Calculations on a (110) slab of Ti2WRh (about 9 Å thick, with Hf for the outermost Ti) with PBEsol+DMFT yield a Sommerfeld coefficient γ of 9.196 mJ/(mol K²).